DFT results

crystal; space group; system; functional; result
Ba3AuI2; C2/m; -; r²SCAN+rVV10; calculated Eg^SOC 0.00 eV
monoclinic Cs2Po2Se3; C2/m; -; HSE06 hybrid DFT; calculated Eg^SOC 0.27 eV
monoclinic SnY2Si; P2_1/m; -; r2SCAN meta-GGA; calculated Eg^SOC 0.00 eV
AcRhPbO; P4/nmm; -; HSE06 hybrid DFT; calculated Eg^SOC 0.00 eV
orthorhombic Ga2Cu2Ca2Ba2O6SeS; Pmma; -; HSE06+D3; "calculated Eg^SOC 2.17 eV; volumetric mass density 6.00 g/cm3; formation energy with respect to competing phases 37 meV/atom"
Y2Co2Sn; Cmmm; -; r2SCAN meta-GGA; calculated Eg^SOC 0.00 eV
tetragonal Al2Ru3Hf; P4/mmm; -; r2SCAN meta-GGA; calculated Eg^SOC 0.00 eV
cubic PtCoV6; Pm-3; -; r2SCAN meta-GGA; calculated Eg^SOC 0.00 eV
monoclinic PtCoSe4; C2/m; -; r²SCAN+rVV10; calculated Eg^SOC 0.00 eV
monoclinic TaZnEuLaO6; Pc; -; HSE06 hybrid DFT; calculated Eg^SOC 1.90 eV
Rh8Sn; I4/mmm; -; r2SCAN meta-GGA; calculated Eg^SOC 0.00 eV
GaGe2Bi; I-42d; -; HSE06 hybrid DFT; calculated Eg^SOC 0.00 eV
Ca0.75Ba0.25F2; Pnma; random solid solution; HSE06 hybrid DFT; calculated Eg^SOC 9.28 eV
GeSSe (Se content 62.5%); Pnma; random solid solution; HSE06 hybrid DFT; "calculated Eg^SOC 1.45 eV; calculated band gap bowing parameter 0.07 eV"
SrCa3Pt; Cm; -; r2SCAN meta-GGA; calculated Eg^SOC 0.00 eV
orthorhombic Sn2MgSb2; Cmc2_1; -; HSE06 hybrid DFT; calculated Eg^SOC 0.00 eV